calcium aluminum selenide (Ca₃Al₂Se₆) (R3) by optPBE-vdW => volume of the unit cell (hexagonal axes, 33 atoms) 954.8 Å³
kagome Fe₃Sn₂ by RPBE => cell volume (hexagonal axes) 502.5 Å³, number of atoms in the cell 30, volume per atom 16.75 Å³
magnesium osmium hydride (Mg₃OsH₆) (P6₃/mmc) by r2SCAN => cell volume (Z = 2) 207.8 Å³
Mn₂FeCo intermetallic (R3m) by MACE-MPA-0 (machine-learned potential) => unit cell volume (hexagonal axes) 130.2 Å³, number of atoms in the cell 12